orthorhombic SrZrO3 (Pmc21, No. 26) by DFT (LDA) => conventional cell volume 133.8 Å³, number of formula units Z 2
orthorhombic RbHgAuS2 (Cmme, No. 67) by vdW-DF-C09 (remark: doubtful: it relaxed to a cell whose proportions differ from the given one's by over 8%) => conventional cell volume (Z = 4) 504.2 Å³
tetragonal KLaNb2O6 (P4/mmm, No. 123) by DFT-PBE => conventional cell volume (10 atoms) 133.2 Å³, volume per atom 13.32 Å³
MgHfIrIn (F-43m) by optB86b-vdW => conventional cell volume 282.2 Å³, number of formula units Z 4